We ran the study of a defect (r²SCAN+rVV10, along one configuration coordinate) on an arsenic-for-sulfur substitution (AsS) in HgAg₂GeTe₂S₂ in C2 and found that its full width at half-maximum (FWHM) of the defect-related PL band at 300 K is 0.23 eV and its Huang-Rhys factor of the defect is 16.5.